{"compound": "rhombohedral Li₂Mg₃F₈", "space_group": "R3̄m, no. 166", "method": "rev-vdW-DF2", "cell volume (hexagonal axes, Z = 3) [Å³]": 443.8}
{"compound": "monoclinic FePS₃", "space_group": "C2/m, no. 12", "method": "HSE06+D3", "remark": "D3 may have made this false", "volume of the unit cell [Å³]": 374.4, "number of formula units Z": 4}
{"compound": "fcc Ca", "method": "DFT (PBEsol)", "unit cell volume (4 atoms) [Å³]": 162.3, "volume per atom [Å³]": 40.56}
{"compound": "fcc Fe", "space_group": "Fm3̄m, no. 225", "method": "DFT (PBE)", "remark": "not the ground state", "unit cell volume [Å³]": 42.09, "number of atoms in the cell": 4}
{"compound": "orthorhombic NiCu₃", "space_group": "Pmmm, no. 47", "method": "r2SCAN meta-GGA", "unit-cell volume (4 atoms) [Å³]": 44.51, "volume per atom [Å³]": 11.13}
{"compound": "Si3Ge2Sn", "space_group": "I-4m2", "method": "r2SCAN meta-GGA", "unit cell volume (12 atoms) [Å³]": 277.0, "volume per atom [Å³]": 23.08}
{"compound": "cubic AgCo₄MnSe₈", "space_group": "F4̄3m, no. 216", "method": "DFT (PBEsol)", "unit cell volume [Å³]": 1013, "number of atoms in the cell": 56}
{"compound": "tetragonal Sn₂GeSiO₈", "space_group": "I4̄, no. 82", "method": "DFT (PBEsol)", "cell volume (24 atoms) [Å³]": 242.1, "volume per atom [Å³]": 10.09}
{"compound": "orthorhombic LaCo₆Zn₆", "space_group": "Immm, no. 71", "method": "r2SCAN meta-GGA", "conventional cell volume [Å³]": 363.5, "number of formula units Z": 2}
{"compound": "Ta3GeC2", "space_group": "P63/mmc", "method": "r2SCAN meta-GGA", "volume of the unit cell (12 atoms) [Å³]": 156.8, "volume per atom [Å³]": 13.07}
{"compound": "orthorhombic ZnCd₂S₂Se", "space_group": "Imm2, no. 44", "method": "r2SCAN meta-GGA", "cell volume [Å³]": 293.0, "number of atoms in the cell": 12, "volume per atom [Å³]": 24.42}
{"compound": "monoclinic NaIBr₂", "space_group": "C2/m, no. 12", "method": "r2SCAN meta-GGA", "cell volume (8 atoms) [Å³]": 297.7}
{"compound": "rhombohedral Mg₂FeNbO₆", "space_group": "R3, no. 146", "method": "r2SCAN+U", "cell volume (hexagonal axes, Z = 3) [Å³]": 318.0, "volume per atom [Å³]": 10.60}
{"compound": "rhombohedral NaCeS₂", "space_group": "R3̄m, no. 166", "method": "MACE-MPA-0 (machine-learned potential)", "volume of the conventional unit cell (hexagonal axes, Z = 3) [Å³]": 298.3}
{"compound": "cubic Ca₂PdHg", "space_group": "Fm3̄m, no. 225", "method": "DFT (PBE)", "unit cell volume [Å³]": 395.4, "number of formula units Z": 4}
{"compound": "trigonal PtNi₂Si₆", "space_group": "P3̄m1, no. 164", "method": "DFT (PBE)", "unit cell volume (9 atoms) [Å³]": 130.4, "volume per atom [Å³]": 14.49}